r2SCAN+D3(BJ) predicts that CaClS [C2/m] has a unit cell volume (Z = 4) of 278.4 Å³.
r2SCAN gives C$_3$Si$_2$Zr [Cm] a unit cell volume of 145.6 Å³ and a number of formula units Z of 2.